First-principles data

Crystal	Space group	Case	Method	Remark	Result
YNi2SiP	I4mm	neutral Si-on-Ni antisite, 25-atom cell	DFT-PBEsol	-	electronic DOS in a window of about ±0.4 eV centered on the Fermi energy 0.355 states/eV per atom
HgAsP	R3m, No. 160	-	WC	-	electronic DOS in a window of about ±0.4 eV centered on the Fermi energy 0.095 states/eV per atom
Mn2Ga2AlIn	Pmm2	Pmm2 order with 100% unlike pairs	hybrid DFT (HSE06)	-	electronic DOS in a window of about ±0.4 eV centered on the Fermi energy 0.321 states/eV per atom; spin polarization around the Fermi energy -4.88 %; max. atomic spin moment ms 3.410 Bohr magnetons
CrTi2NbN4	P2/m	Mo substituting for Nb, 1 in 4	r2SCAN+rVV10	-	electronic DOS in a window of about ±0.4 eV centered on the Fermi energy 0.423 states/eV per atom; spin polarization around the Fermi energy 3.11 %; total magnetic moment per cell 9.314 Bohr magnetons; max. atomic spin moment ms 2.333 Bohr magnetons
MoZrSeTe3	P3m1, No. 156	P_Te center (site 3 of 3), 1 out of 12	OFR2	-	electronic DOS in a window of about ±0.4 eV centered on the Fermi energy 0.338 states/eV per atom
AgCuSc2	P4/mmm, No. 123	-	DFT (LDA)	-	electronic DOS in a window of about ±0.4 eV centered on the Fermi energy 0.921 states/eV per atom
Sc4SbAsS2	R-3m	1 + 1 superlattice	DFT-PBEsol	-	electronic DOS in a window of about ±0.4 eV centered on the Fermi energy 0.427 states/eV per atom; GH 57.03 GPa; Hill-averaged Young's modulus 142.1 GPa; stiffness matrix element C11 159.7 GPa; stiffness matrix element C12 45.47 GPa; stiffness matrix element C13 69.30 GPa
Ba3Cu4Sb4	C2/m	-	HISS	-	electronic DOS in a window of about ±0.4 eV centered on the Fermi energy 0.117 states/eV per atom
Ru2PO5	I4_1/amd, No. 141	using the Fe2PO5 cell parameters	SCAN+rVV10	-	electronic DOS in a window of about ±0.4 eV centered on the Fermi energy 0.163 states/eV per atom
MoNb2SnS8	P3m1, No. 156	Sb_Nb center (site 2 of 2), 1 out of 6	r2SCAN+D3(BJ)	-	electronic DOS in a window of about ±0.4 eV centered on the Fermi energy 0.247 states/eV per atom; spin polarization around the Fermi energy -18.54 %; max. atomic spin moment ms 0.458 Bohr magnetons
B2 NiMn	Pm-3m	-	HISS	-	electronic DOS in a window of about ±0.4 eV centered on the Fermi energy 0.119 states/eV per atom; spin polarization around the Fermi energy 99.55 %; max. atomic spin moment ms 4.142 Bohr magnetons
ordered Mo0.5W0.5B2	R-3m, No. 166	(2+2) SL	MVS	-	electronic DOS in a window of about ±0.4 eV centered on the Fermi energy 0.276 states/eV per atom
Sc4Ag4Al3In	Imm2	-	DFT (r2SCAN)	-	electronic DOS in a window of about ±0.4 eV centered on the Fermi energy 0.629 states/eV per atom; maximum phonon frequency at Γ (simulation cell) 311.7 cm⁻¹; energy relative to the composition-weighted average of ScAgIn and ScAgAl in their P-6m2 forms 3.300 meV per atom
UO2	Fm-3m, No. 225	-	v2-sregTM	doubtful	electronic DOS in a window of about ±0.4 eV centered on the Fermi energy 1.472 states/eV per atom; spin polarization around the Fermi energy 92.50 %
FeBaSi3	I4mm, No. 107	-	optB86b-vdW	-	electronic DOS in a window of about ±0.4 eV centered on the Fermi energy 0.839 states/eV per atom
InTi3O	Cmcm, No. 63	-	SCAN+rVV10	-	electronic DOS in a window of about ±0.4 eV centered on the Fermi energy 0.616 states/eV per atom
PdNiCo10Mn8	I4/mmm, No. 139	7.5 GPa	DFT-PBEsol	-	electronic DOS in a window of about ±0.4 eV centered on the Fermi energy 1.129 states/eV per atom; spin polarization around the Fermi energy 26.79 %; max. atomic spin moment ms 2.627 Bohr magnetons
Rh4Zr4ZnMg3	I4mm, No. 107	-	hybrid DFT (HSE06)	-	electronic DOS in a window of about ±0.4 eV centered on the Fermi energy 0.446 states/eV per atom; energy relative to the composition-weighted average of MgZrRh and ZnZrRh in their P4/nmm forms -0.423 meV per atom
WHfC	P31m, No. 157	neutral W_i center, periodic cell with 27 atoms	hybrid DFT (HSE06)	-	electronic DOS in a window of about ±0.4 eV centered on the Fermi energy 0.338 states/eV per atom
AlTi3N	Cmcm, No. 63	-	DFT (r2SCAN)	-	electronic DOS in a window of about ±0.4 eV centered on the Fermi energy 0.599 states/eV per atom; GH 111.2 GPa; Hill-averaged Young's modulus 269.8 GPa; ν_VRH 0.213; longitudinal wave velocity of the polycrystalline aggregate 8.292 km/s; transverse acoustic velocity vT in polycrystalline form 5.006 km/s
PtRh2ScB	P4/mmm, No. 123	-	hybrid DFT (HSE06)	-	electronic DOS in a window of about ±0.4 eV centered on the Fermi energy 0.062 states/eV per atom
VMoCr2N4	P-6m2, No. 187	Al_Cr center, 25% Al-doped	r2SCAN+rVV10	-	electronic DOS in a window of about ±0.4 eV centered on the Fermi energy 0.401 states/eV per atom
In4PtPd7	P-1, No. 2	-	DFT-PBEsol	-	electronic DOS in a window of about ±0.4 eV centered on the Fermi energy 0.343 states/eV per atom; GH 54.51 GPa; Hill-averaged Young's modulus 147.0 GPa; maximum phonon frequency at Γ (simulation cell) 200.1 cm⁻¹; energy relative to the composition-weighted average of Pd2In and Pt2In in their C2/m forms 0.214 meV per atom; ν_VRH 0.348
CaZn	P63/mmc	Mg substituting for Ca, 25% Mg	DFT (LDA)	-	electronic DOS in a window of about ±0.4 eV centered on the Fermi energy 0.632 states/eV per atom
antiperovskite MgCo3C	Pm-3m	In substituting for Mg, 25% In	PBEsol+SOC	-	electronic DOS in a window of about ±0.4 eV centered on the Fermi energy 0.954 states/eV per atom; total magnetic moment per cell 3.257 Bohr magnetons; max. atomic spin moment ms 0.303 Bohr magnetons; maximum magnitude of the site-projected orbital moment 0.036 Bohr magnetons
AlZr3O	Cmcm, No. 63	neutral Vac_Zr center (15-fold site), periodic cell with 30 atoms	DFT-PBEsol	-	electronic DOS in a window of about ±0.4 eV centered on the Fermi energy 0.663 states/eV per atom
AuNiZrSi2	I-4m2, No. 119	-	WC	-	electronic DOS in a window of about ±0.4 eV centered on the Fermi energy 0.385 states/eV per atom
GaInAsBi	P3m1	-	DFT (r2SCAN)	-	electronic DOS in a window of about ±0.4 eV centered on the Fermi energy 0.080 states/eV per atom
WV4Zr	F-43m, No. 216	neutral vanadium antisite on the tungsten site, periodic cell with 24 atoms	DFT (r2SCAN)	-	electronic DOS in a window of about ±0.4 eV centered on the Fermi energy 1.400 states/eV per atom
Al6CuIrTi	P4mm, No. 99	-	DFT (LDA)	-	electronic DOS in a window of about ±0.4 eV centered on the Fermi energy 0.430 states/eV per atom
CaRhAl11	P-1	neutral Al interstitial, 26-atom cell	DFT (r2SCAN)	-	electronic DOS in a window of about ±0.4 eV centered on the Fermi energy 0.367 states/eV per atom
B1 LaSb	-	neutral H_i center, periodic cell with 32 atoms	v2-sregTM	-	electronic DOS in a window of about ±0.4 eV centered on the Fermi energy 0.291 states/eV per atom